Calculated properties

Compound & Space group & Method & Result & measured \\
\hline
pyroxmangite (MnSiO$_3$) & P$\bar{1}$, triclinic & r2SCAN+U, quasi-harmonic to first order, at constant pressure, with the electrons' part, if any & r2SCAN+U isobaric heat capacity at 300 K 86.0 J/(mol K) & MnSiO3 (rhodonite, P-1): heat capacity = 86.4 J/(mol K) (298.15 K) \\
HfPt4Cu3 & I4/mmm & r2SCAN & distance to the convex hull 69 meV per atom; cohesive energy (E$_{coh}$) 5.68 eV/atom; total DOS at the Fermi energy 0.40 per eV per atom; band-structure Sommerfeld coefficient γ$_{band}$ 7.44 mJ/(mol K²); ρ$_{calc}$ 16.5 g/cm3; formation enthalpy with spin-orbit coupling -0.566 eV/atom & - \\